DFT results

compound & symmetry & functional & net magnetic moment [μB/formula unit] \\
\hline
Al₂NbVTe₆ & #2 & r²SCAN+rVV10 & 0.25 \\